DFT results

Crystal	Symmetry	System	Functional	Remark	Result
CuAlGeTe₄	I4̄	electrons as charge carriers	r2SCAN + SOC	The undoped crystal's own electrons and holes change the coefficient by 10 μV/K or more up to 10¹⁸ per cm³ at 300 K, up to 10¹⁹ at 600 K and up to 10²⁰ at 900 K, and the second set's often at heavier doping and lower temperature too. Those values, of which some even have their sign reversed, hang on the gap, and on giving electrons and holes the same relaxation time. r2SCAN usually makes a gap too narrow. HSE06 gives these bands a gap of 0.56 eV	Seebeck coefficient S at room temperature and doping concentration 1e+18 cm⁻³ -317 μV/K; Seebeck coefficient S at room temperature and doping concentration 1e+19 cm⁻³ -195 μV/K; Seebeck coefficient S at room temperature and doping concentration 1e+20 cm⁻³ -62 μV/K; Seebeck coefficient S at room temperature and doping concentration 1e+21 cm⁻³ -37 μV/K
Ba₂AgBi	Fm3̄m	electrons as charge carriers	HSE06 + SOC	-	Seebeck coefficient S at room temperature and doping concentration 1e+18 cm⁻³ -398 μV/K; Seebeck coefficient S at room temperature and doping concentration 1e+19 cm⁻³ -268 μV/K; Seebeck coefficient S at room temperature and doping concentration 1e+20 cm⁻³ -104 μV/K; Seebeck coefficient S at room temperature and doping concentration 1e+21 cm⁻³ -24 μV/K
K₂PbP₄O₁₂	I4̄	electrons as charge carriers	r2SCAN + SOC	-	Seebeck coefficient S at room temperature and doping concentration 1e+18 cm⁻³ -605 μV/K; Seebeck coefficient S at room temperature and doping concentration 1e+19 cm⁻³ -407 μV/K; Seebeck coefficient S at room temperature and doping concentration 1e+20 cm⁻³ -214 μV/K; Seebeck coefficient S at room temperature and doping concentration 1e+21 cm⁻³ -59 μV/K
YBi3V4O16	C222	holes	r2SCAN + SOC	-	Seebeck coefficient S at room temperature and doping concentration 1e+18 cm⁻³ 642 μV/K; Seebeck coefficient S at room temperature and doping concentration 1e+19 cm⁻³ 444 μV/K; Seebeck coefficient S at room temperature and doping concentration 1e+20 cm⁻³ 250 μV/K; Seebeck coefficient S at room temperature and doping concentration 1e+21 cm⁻³ 75 μV/K
Ba₂LaInO₅	Cmc2₁	electrons as charge carriers	HSE06 + SOC	-	Seebeck coefficient S at room temperature and doping concentration 1e+18 cm⁻³ -379 μV/K; Seebeck coefficient S at room temperature and doping concentration 1e+19 cm⁻³ -191 μV/K; Seebeck coefficient S at room temperature and doping concentration 1e+20 cm⁻³ -58 μV/K
Na₃Rh(NO₂)₆	R3̄m	electrons as charge carriers	HSE06 + SOC	The electrons are so heavy that they may hop rather than move in bands, which the calculation assumes	Seebeck coefficient S at room temperature and doping concentration 1e+18 cm⁻³ -801 μV/K; Seebeck coefficient S at room temperature and doping concentration 1e+19 cm⁻³ -602 μV/K; Seebeck coefficient S at room temperature and doping concentration 1e+20 cm⁻³ -403 μV/K; Seebeck coefficient S at room temperature and doping concentration 1e+21 cm⁻³ -200 μV/K
Sr₃Sn₂O₇	Cmcm	electrons as charge carriers	HSE06 + SOC	-	Seebeck coefficient S at room temperature and doping concentration 1e+18 cm⁻³ -377 μV/K; Seebeck coefficient S at room temperature and doping concentration 1e+19 cm⁻³ -189 μV/K; Seebeck coefficient S at room temperature and doping concentration 1e+20 cm⁻³ -58 μV/K
ZnP₂	Pna2₁	electrons as charge carriers	HSE06 + SOC	-	Seebeck coefficient S at room temperature and doping concentration 1e+18 cm⁻³ -517 μV/K; Seebeck coefficient S at room temperature and doping concentration 1e+19 cm⁻³ -321 μV/K; Seebeck coefficient S at room temperature and doping concentration 1e+21 cm⁻³ -42 μV/K
MoO₂Cl₂·H₂O	Pmn2₁	mobile holes (h⁺)	HSE06 + SOC	-	Seebeck coefficient S at room temperature and doping concentration 1e+18 cm⁻³ 772 μV/K; Seebeck coefficient S at room temperature and doping concentration 1e+19 cm⁻³ 574 μV/K; Seebeck coefficient S at room temperature and doping concentration 1e+20 cm⁻³ 378 μV/K; Seebeck coefficient S at room temperature and doping concentration 1e+21 cm⁻³ 195 μV/K
In2S5	Cc	electrons	HSE06 + SOC	-	Seebeck coefficient S at room temperature and doping concentration 1e+18 cm⁻³ -353 μV/K; Seebeck coefficient S at room temperature and doping concentration 1e+19 cm⁻³ -168 μV/K; Seebeck coefficient S at room temperature and doping concentration 1e+20 cm⁻³ -49 μV/K
CaPd₂F₆	C2/c	electrons as charge carriers	HSE06 + SOC	-	Seebeck coefficient S at room temperature and doping concentration 1e+18 cm⁻³ -688 μV/K; Seebeck coefficient S at room temperature and doping concentration 1e+19 cm⁻³ -490 μV/K; Seebeck coefficient S at room temperature and doping concentration 1e+20 cm⁻³ -294 μV/K; Seebeck coefficient S at room temperature and doping concentration 1e+21 cm⁻³ -116 μV/K
Si2Te3S	Cm	electrons	HSE06 + SOC	-	Seebeck coefficient S at room temperature and doping concentration 1e+18 cm⁻³ -414 μV/K; Seebeck coefficient S at room temperature and doping concentration 1e+19 cm⁻³ -222 μV/K; Seebeck coefficient S at room temperature and doping concentration 1e+20 cm⁻³ -74 μV/K
GaSe2	P-1	holes	HSE06 + SOC	-	Seebeck coefficient S at room temperature and doping concentration 1e+18 cm⁻³ 664 μV/K; Seebeck coefficient S at room temperature and doping concentration 1e+19 cm⁻³ 466 μV/K; Seebeck coefficient S at room temperature and doping concentration 1e+20 cm⁻³ 271 μV/K; Seebeck coefficient S at room temperature and doping concentration 1e+21 cm⁻³ 94 μV/K
Y₃InO₆	R3̄	mobile holes (h⁺)	HSE06 + SOC	-	Seebeck coefficient S at room temperature and doping concentration 1e+18 cm⁻³ 745 μV/K; Seebeck coefficient S at room temperature and doping concentration 1e+19 cm⁻³ 546 μV/K; Seebeck coefficient S at room temperature and doping concentration 1e+20 cm⁻³ 348 μV/K; Seebeck coefficient S at room temperature and doping concentration 1e+21 cm⁻³ 150 μV/K
CaMg₂P₂	P3̄m1	electrons as charge carriers	HSE06 + SOC	-	Seebeck coefficient S at room temperature and doping concentration 1e+18 cm⁻³ -545 μV/K; Seebeck coefficient S at room temperature and doping concentration 1e+19 cm⁻³ -348 μV/K; Seebeck coefficient S at room temperature and doping concentration 1e+20 cm⁻³ -164 μV/K; Seebeck coefficient S at room temperature and doping concentration 1e+21 cm⁻³ -41 μV/K
ErOF	R3̄m	electrons as charge carriers	DFT-HSE06	-	Seebeck coefficient S at room temperature and doping concentration 1e+18 cm⁻³ -663 μV/K; Seebeck coefficient S at room temperature and doping concentration 1e+19 cm⁻³ -464 μV/K; Seebeck coefficient S at room temperature and doping concentration 1e+20 cm⁻³ -266 μV/K; Seebeck coefficient S at room temperature and doping concentration 1e+21 cm⁻³ -80 μV/K